DFT results

formula	symmetry	case	method	median free path (heat carriers) [nm]	median speed (heat carriers) [km/s]	median lifetime (heat carriers) [ps]
Cs2NaGaF6	R-3m	at 300 K	DFT-r2SCAN	17	1.9	8.4
Ca₃Fe₂N₄	Imm2, #44	T = 300 K	DFT-r2SCAN	15	2.9	5.5
Bi2CoRuO8	Cmmm	at 600 K	r2SCAN+U	19	2.9	5.6
scheelite dysprosium vanadate	-	T = 600 K	DFT-r2SCAN	15	2.9	4.1
CuScZrSe₄	Imma, #74	T = 300 K	DFT-r2SCAN	70	2.2	26
Ag₃GeP₇	P2₁/m, #11	T = 300 K	DFT-r2SCAN	53	2.5	18
Mg₃VO₄	P2/c, #13	T = 300 K	r2SCAN+U	44	5.1	8.4
YCrSeO₆	P3̄1c, #163	T = 300 K	r2SCAN+U	37	3.5	11